{"formula": "CaFeLaMoO6", "sg": "Pc, no. 7", "xc": "DFT-r2SCAN", "Curie temperature [K]": 404, "mean field temperature [K]": 566, "Curie Weiss temperature [K]": -303, "magnon bandwidth [meV]": 208, "spin wave stiffness [meV Å²]": 489, "exchange stiffness [pJ/m]": 4.8}
{"formula": "CaCoSi2", "sg": "R-3m, no. 166", "xc": "DFT-r2SCAN", "Curie temperature [K]": 356, "mean field temperature [K]": 454, "Curie Weiss temperature [K]": 454, "magnon bandwidth [meV]": 384}
{"formula": "MnO6PtSb", "sg": "Pc, no. 7", "xc": "r²SCAN+U", "Curie temperature [K]": 59, "mean field temperature [K]": 85, "Curie Weiss temperature [K]": 85, "magnon bandwidth [meV]": 18, "spin wave stiffness [meV Å²]": 44, "exchange stiffness [pJ/m]": 0.72}
{"formula": "quadruple perovskite Cu3LaO12Ru4", "xc": "DFT-r2SCAN", "Curie temperature [K]": 279, "mean field temperature [K]": 413, "Curie Weiss temperature [K]": 130, "magnon bandwidth [meV]": 396}
{"formula": "RbV2Br6", "sg": "C2/m", "xc": "DFT-r2SCAN", "Curie temperature [K]": 69, "mean field temperature [K]": 159, "Curie Weiss temperature [K]": 159}
{"formula": "GeMnV2", "sg": "Ama2, no. 40", "xc": "DFT-r2SCAN", "Curie temperature [K]": 642, "mean field temperature [K]": 1190, "Curie Weiss temperature [K]": -1300, "magnon bandwidth [meV]": 940}
{"formula": "Y3Fe5O12", "sg": "Ia-3d", "xc": "DFT-r2SCAN", "Curie temperature [K]": 581, "mean field temperature [K]": 921, "Curie Weiss temperature [K]": -1040, "spin wave stiffness [meV Å²]": 833, "exchange stiffness [pJ/m]": 7.0, "experiment": "Curie temperature = 560 K (garnet); Y3Fe5O12 (amorphous): Curie-Weiss temperature = -523 K (flash evaporated, susceptibility)"}
{"formula": "KCr(SO4)2 (potassium chromium(III) sulfate)", "sg": "P-3, no. 147", "xc": "r²SCAN+U", "Curie temperature [K]": 4.1, "mean field temperature [K]": 8.7, "Curie Weiss temperature [K]": 8.7, "magnon bandwidth [meV]": 2.2, "spin wave stiffness [meV Å²]": 1.5, "exchange stiffness [pJ/m]": 0.01}
{"formula": "RbVO(PO4) (rubidium vanadyl phosphate)", "sg": "P212121, no. 19", "xc": "r²SCAN+U", "Curie temperature [K]": 3.4, "mean field temperature [K]": 5.1, "Curie Weiss temperature [K]": 5.1, "magnon bandwidth [meV]": 4.8, "spin wave stiffness [meV Å²]": 9.4, "exchange stiffness [pJ/m]": 0.03}
{"formula": "SrRuO3 (SRO)", "sg": "I4/mcm, no. 140", "xc": "DFT-r2SCAN", "Curie temperature [K]": 515, "mean field temperature [K]": 757, "Curie Weiss temperature [K]": 757, "magnon bandwidth [meV]": 457, "experiment": "SrRuO3 (perovskite, Pnma): Curie temperature = 160 K (approximate), Curie-Weiss temperature = 161 K (magnetic susceptibility)"}
{"formula": "K2MnCr2Se6", "sg": "C2/m", "xc": "r²SCAN+rVV10", "Curie temperature [K]": 88, "mean field temperature [K]": 289, "Curie Weiss temperature [K]": 286}
{"formula": "Ca6Fe7O24V3", "sg": "I-43d, no. 220", "xc": "DFT-r2SCAN", "Curie temperature [K]": 630, "mean field temperature [K]": 1110, "Curie Weiss temperature [K]": -1160, "magnon bandwidth [meV]": 152, "spin wave stiffness [meV Å²]": 1400, "exchange stiffness [pJ/m]": 5.8, "experiment": "Ca3Fe2(Fe1.5V1.5)O12 (alloy, garnet, Ia-3d): Curie temperature = 493 K (ceramic)"}
{"formula": "AuO6Sr4", "sg": "R-3c, no. 167", "xc": "DFT-r2SCAN", "Curie temperature [K]": 97, "mean field temperature [K]": 126, "Curie Weiss temperature [K]": 126, "magnon bandwidth [meV]": 128}
{"formula": "AlSc2Y", "sg": "P4/mmm, no. 123", "xc": "DFT-r2SCAN", "Curie temperature [K]": 218, "mean field temperature [K]": 302, "Curie Weiss temperature [K]": 302, "magnon bandwidth [meV]": 466}
{"formula": "BrGdMoO4", "sg": "P-1, no. 2", "xc": "DFT-r2SCAN", "Curie temperature [K]": 0.66, "mean field temperature [K]": 1.6, "Curie Weiss temperature [K]": -1.0, "magnon bandwidth [meV]": 0.19}
{"formula": "AuCNbTi2", "sg": "P4/mmm, no. 123", "xc": "DFT-r2SCAN", "Curie temperature [K]": 75, "mean field temperature [K]": 89, "Curie Weiss temperature [K]": 89, "magnon bandwidth [meV]": 214}
{"formula": "Cr4MnS8Zn", "sg": "F-43m, no. 216", "xc": "DFT-r2SCAN", "Curie temperature [K]": 59, "mean field temperature [K]": 138, "Curie Weiss temperature [K]": 55, "magnon bandwidth [meV]": 43, "spin wave stiffness [meV Å²]": 44, "exchange stiffness [pJ/m]": 0.48}
{"formula": "Cl6CrNaV", "sg": "P-31c, no. 163", "xc": "r²SCAN+U", "Curie temperature [K]": 44, "mean field temperature [K]": 97, "Curie Weiss temperature [K]": 97, "magnon bandwidth [meV]": 33, "spin wave stiffness [meV Å²]": 21, "exchange stiffness [pJ/m]": 0.24}
{"formula": "TlMnVF6", "sg": "C2", "xc": "r²SCAN+U", "Curie temperature [K]": 11, "mean field temperature [K]": 31, "Curie Weiss temperature [K]": 22, "magnon bandwidth [meV]": 11}
{"formula": "LiSr2CoN2", "sg": "P42/mnm", "xc": "DFT-r2SCAN", "Curie temperature [K]": 71, "mean field temperature [K]": 95, "Curie Weiss temperature [K]": 95, "magnon bandwidth [meV]": 40, "spin wave stiffness [meV Å²]": 97, "exchange stiffness [pJ/m]": 0.73}
{"formula": "AlFeHf", "sg": "P-62m, no. 189", "xc": "DFT-r2SCAN", "Curie temperature [K]": 527, "mean field temperature [K]": 695, "Curie Weiss temperature [K]": -453, "magnon bandwidth [meV]": 386}